Computed values

| Crystal | Symmetry | Case | Method | Mean isomer shift against CaSnO3 or SnO2 [mm/s] |
|---|---|---|---|---|
| La2RhSn8 | P4/mmm | 119Sn Mössbauer resonance | DFT (r2SCAN) | 2.37 |
| Sn3(BF4)F5 | P21/c | 119Sn Mössbauer resonance | r²SCAN+rVV10 | 3.83 |
| ordered SnTe0.5Se1.5 | Pmn21 | 119Sn Mössbauer resonance | r²SCAN+rVV10 | 1.49 |
| Zr3Sn4Sb2 | C2 | 119Sn Mössbauer spectrum | DFT (r2SCAN) | 2.06 |